Simulation summary

1. rhombohedral B₆N₅As (No. 155): rev-vdW-DF2 conventional cell volume (hexagonal axes, 36 atoms) 381.5 Å³, volume per atom 10.60 Å³
2. trigonal W₅Mo (No. 164): r2SCAN conventional cell volume 95.15 Å³, number of formula units Z 1, volume per atom 15.86 Å³